First-principles data

crystal; space group; method; result
SrPd2O6; P-31m; GGA-PBEsol; "unit cell volume 123.0 Å³; number of atoms in the cell 9"
Co4MgGe; P-6m2; SevenNet-l3i5 (machine-learned potential); "unit cell volume (6 atoms) 72.24 Å³; volume per atom 12.04 Å³"